Simulation summary

r²SCAN run on Y2PtAg (space group Amm2) finished: cell volume = 185.8 Å³, number of atoms in the cell = 8